InAl2P3 (space group Imm2, no. 44) / r2SCAN+rVV10 / crystallographic density Dx 3.30 g/cm^3 / decomposition energy (negative if stable) 4 meV/atom / cohesive energy per atom 4.06 eV/atom
SmTiO3 (space group Pnma) / r2SCAN+U / crystallographic density Dx 6.79 g/cm^3 / decomposition energy (negative if stable) -61 meV/atom
GeSi3 (space group I-42d, no. 122) / r2SCAN+rVV10 / crystallographic density Dx 3.16 g/cm^3 / decomposition energy (negative if stable) 6 meV/atom / cohesive energy per atom 4.62 eV/atom
Sr4PtO6 (space group R-3c, no. 167) / r²SCAN / crystallographic density Dx 6.52 g/cm^3 / decomposition energy (negative if stable) -83 meV/atom / cohesive energy per atom 5.21 eV/atom